Simulation summary

tetragonal Cu<sub>2</sub>FePd (I-4m2), spins parallel by DFT (r2SCAN) => density of states within about 0.4 eV of the Fermi level 0.671 states/eV per atom, spin polarisation near the Fermi level -61.62 %, largest spin moment on one atom 3.341 μB